Bi2Pd15Tl3 (P4/mmm); r2SCAN meta-GGA; density 12.98 g/cc; energy relative to the most stable decomposition products 24 meV per atom; cohesive energy per atom 3.85 eV/atom; density of states at the Fermi level 0.49 per eV per atom
BeS2Zn (P3m1), -3% biaxial strain parallel to (0001); MS2; calculated Eg^dir 3.470 eV
AlH6LiMg (P-421m); r2SCAN meta-GGA; density 1.31 g/cc; cohesive energy per atom 2.55 eV/atom
CsO2Sc (Pna21), gap: HSE06, wavelength: 589, thickness: 500; an independent-particle absorption spectrum (r2SCAN+rVV10, shifted to HSE06's gap); calculated optical absorption edge minus bandgap 0.76 eV; n at 589 nm 1.83; birefringence Δn at 589 nm 0.004
Br3In3Se (P21); r2SCAN+rVV10; density 4.60 g/cc; energy relative to the most stable decomposition products 106 meV per atom; cohesive energy per atom 2.84 eV/atom
CuPSiZr (P4/nmm); r2SCAN meta-GGA; shear modulus 96.4 GPa; Young's modulus E 237 GPa
Hf2VN3 (P-3m1); PET-MAD-S 1.6 (machine-learned potential); lowest zone-center optical phonon frequency (negative if imaginary) 99.61 1/cm
ordered BiI0.5Br0.5 (C2/m); r2SCAN+rVV10, averaged at 300 K; direction-averaged hole mass 0.65 m0
K3O9Rb6Rh2 (P-1); r2SCAN meta-GGA; calculated Eg^dir 0.83 eV
Ag2Na2Te3Zn (P63mc); r2SCAN meta-GGA; ΔEf -0.57 eV/atom
CdCl5Tl3 (I4/mcm); HSE06 hybrid DFT; calculated Eg^dir 3.51 eV
LaY3S6 (P21/m); r2SCAN meta-GGA; ΔEf -2.45 eV/atom
ordered Sb2S1.5Se1.5 (Pmn21), nanosheet, 1 monolayer; SevenNet-0+D3(BJ) (machine-learned potential); cleavage energy 0.55 J m-2
Ca3Rh4Ge4 (I-43m); DFT-LDA; density 6.59 g/cc; density of states at the Fermi level 0.41 per eV per atom
lithium niobate-type GeMgO3; the Bethe-Salpeter equation (on r2SCAN's bands); Bethe-Salpeter binding energy Eb of the first singlet exciton 0.366 eV; energy of the first bright exciton relative to the lowest singlet exciton 0.000 meV; first bright exciton's total oscillator strength 0.85 per nm³; ΔEST 50.8 meV
CeGeRu (P4/nmm); r2SCAN meta-GGA; magnetization M 0.40 μ_B/atom